Simulation summary

- CsSnMoF6 (Imma, no. 74): r²SCAN+U E_hull 58 meV atom⁻¹, theoretical density 4.47 g/cm3, E_form (SOC) -2.697 eV atom⁻¹
- Li3TlPa4S12 (Im-3, no. 204): r2SCAN mean atoms-in-molecules (AIM) charge on Li 0.92 e, mean atoms-in-molecules (AIM) charge on Tl 0.67 e, mean atoms-in-molecules (AIM) charge on Pa 2.37 e, mean atoms-in-molecules (AIM) charge on S -1.08 e
- BaSrPdCu (R3m, no. 160): r²SCAN+rVV10 elastic constant C11 56.5 GPa, elastic constant C12 26.6 GPa, elastic constant C13 8.9 GPa, elastic constant C33 30.6 GPa, elastic constant C44 4.2 GPa, elastic constant C14 1.7 GPa
- ScCrN2 (R-3m, no. 166): r²SCAN and HSE06 high-frequency dielectric constant 9.06, ionic dielectric constant 12.8, optical index n 3.01, birefringence Δn 0.018, R (below Eg) 0.251, electronic contribution to the polarizability 6.94 Å³ per formula unit
- BiMg2O2(AsO4) (Cmcm, no. 63): r²SCAN shifted to the HSE06 gap long-wavelength limit of the optical refractive index n∞ 1.87, high-frequency dielectric constant 3.49, RI at 589 nm 1.91, optical birefringence (λ → ∞) 0.069, double refraction for 589 nm light 0.079, Abbe number 33
- K3InF4 (Pmn21, no. 31): r2SCAN closest In–F contact distance 2.17 Å, closest K–F contact distance 2.59 Å
- C18H15Cl3PSb (P-1, no. 2): r²SCAN+rVV10 VBM-referenced center of mass of the occupied H 1s partial DOS -5.76 eV, chlorine 3p occupation number per atom 5.5, VBM-referenced center of mass of the occupied Cl 3p partial DOS -2.29 eV
- Cs4NdPm3Se8 (R-3m): r²SCAN+rVV10 mh* (ab plane) 0.55 m₀, hole effective mass along the c axis 3.4 m₀
- Ba2MgSi2O7 (P-421m): r²SCAN+U, scaled to measurement r²SCAN+U emission energy Eem of Mn²⁺ 2.28 eV
- LuMnInSe3 (Cmcm, no. 63): r²SCAN+rVV10 mean atoms-in-molecules (AIM) charge on Lu 1.89 e, mean atoms-in-molecules (AIM) charge on Mn 1.01 e, mean atoms-in-molecules (AIM) charge on In 0.67 e, mean atoms-in-molecules (AIM) charge on Se -1.19 e
- lacunar spinel GeV4S8: r2SCAN B/G ratio 1.38, longitudinal sound velocity 5.76 km/s, shear wave velocity 3.50 km/s, average elastic wave velocity vm 3.86 km/s, Debye temp. 438 K, κph,min 1.0 W/m·K
- Ag2BeGeSe4 (I-4, no. 82), carriers: electrons: a thermal average over PBEsol's bands (fitted to HSE06's) n-type conductivity effective mass from HSE06 bands 0.172 m₀
- Co5Pd (Cmmm): r2SCAN electric field gradient Vzz at Pd 0.85 ×10²¹ V/m², Pd quadrupolar asymmetry parameter ηQ 0.25, Pd quadrupolar coupling constant CQ (absolute value) 13.5 MHz, highest zero-field quadrupole resonance frequency of the Pd nuclei 4.00 MHz
- Zr6AgAl (I4/mmm): r2SCAN Zr 4d partial density of states at the Fermi level per eV per Zr atom 1.13, Ag 4d partial density of states at the Fermi level per eV per Ag atom 0.12, Al 3p partial density of states at the Fermi level per eV per Al atom 0.72
- Ba3Cu2Zn2As4 (P-3m1): r²SCAN+rVV10 (remark: without LO-TO splitting) maximum zone-center phonon frequency (no LO-TO splitting) 200 1/cm
- β-gallium sesquioxide (C2/m, no. 12), hafnium-beryllium pair (HfGa–BeGa): r2SCAN lowest energy found relative to the nearest-neighbour configuration for defects 4.47 Å apart in charge state 0 0.30 eV
- YCuAl2 (C2/m), neutral Cu vacancy (site 2 of 2), 36-atom cell: PBEsol mean density of states in a window of roughly ±0.4 eV centred on EF 0.560 states/eV per atom
- ScTaN2 (R3m, no. 160): PBEsol V/N 10.7 A^3/atom
- V5S6 (P-31c, no. 163): HSE06 calculated Eg (direct) 0.72 eV
- Na3AuTe2 (R-3c, no. 167): r2SCAN static εr 9.0
- Y2Cu4Ga3Ge (P-4m2): r2SCAN formation energy from the elements -0.47 eV atom⁻¹
- CrNi6Pt2 (C2/m, no. 12): r2SCAN magnetization M 0.84 Bohr magnetons per atom
- SrThN2 (P63/mmc, no. 194): HSE06 calculated electronic band gap 1.84 eV
- LaPtGeSi (Cmcm): PBEsol formation energy from the elements -1.08 eV atom⁻¹